Formula & Space group & System & Method & Result \\
\hline
La$_4$Ga$_2$O$_9$ & P2$_1$/c & neutral O vacancy defect, site 4e at 0.07 0.75 0.88, O-rich & r²SCAN & unrelaxed formation energy 5.39 eV; change of net moment 0.0 μB \\
HfNb2C2 & Immm & neutral Hf vacancy, Hf-rich & r²SCAN & unrelaxed formation energy 6.28 eV; change of net moment 0.0 μB \\
defect chalcopyrite cobalt thiogallate & - & neutral Co vacancy defect, Co-rich & r²SCAN & unrelaxed formation energy 3.45 eV; change of net moment 3.2 μB \\
indium monosulfide (InS) & Pnnm & neutral In vacancy defect, In-rich & r²SCAN & unrelaxed formation energy 4.63 eV; change of net moment 1 μB \\
La$_3$MgBi$_5$ & P6$_3$/mcm & neutral Mg vacancy defect, Mg-rich & r2SCAN+rVV10 & unrelaxed formation energy 1.72 eV \\
CuNbO3 & C2/m & neutral O vacancy, site 4i at 0.32 0 0.98, O-rich & r²SCAN & unrelaxed formation energy 5.97 eV; change of net moment 0.0 μB \\
selenium(IV) oxide (SeO$_2$) & P4$_2$/mbc & neutral O vacancy defect, site 8g at 0.36 0.86 0.25, O-rich & r2SCAN+rVV10 & unrelaxed formation energy 2.38 eV; change of net moment 0.0 μB \\
strontium hafnate (SrHfO$_3$) & Pnma & neutral Sr vacancy defect, Sr-rich & r²SCAN & unrelaxed formation energy 10.74 eV; change of net moment 2 μB \\
LaNiBN & P4/nmm & neutral N vacancy defect, N-rich & r²SCAN & unrelaxed formation energy 3.64 eV \\
MgTi$_3$N$_4$ & Cmmm & neutral Mg vacancy defect, Mg-rich & r²SCAN & unrelaxed formation energy 3.01 eV; change of net moment 0.0 μB \\
Sc2CoIn & P4/mmm & neutral Sc vacancy, Sc-rich & r²SCAN & unrelaxed formation energy 2.94 eV; change of net moment 0.2 μB \\
Hf$_6$Rh$_7$Al$_{16}$ & Fm$\bar{3}$m & neutral Al vacancy defect, site 32f at 0.34 0.34 0.34, Al-rich & r²SCAN & unrelaxed formation energy 2.83 eV; change of net moment 0.0 μB \\